Simulation summary

* monoclinic Zn₂Cu₂Ir (C2/c): DFT-r2SCAN Fermi-level density of states g(E_F) in the presence of SOC 0.37 per eV per atom, cohesive energy with SOC 3.54 eV per atom